DFT results

Ti4TaRu (space group C2/m, monoclinic) by r²SCAN+SOC -> cell volume 195.3 Å³, number of formula units Z 2, volume per atom 16.27 Å³
B2 TiAl (space group Pm-3m, cubic) by DFT-PBE -> cell volume (Z = 1) 32.38 Å³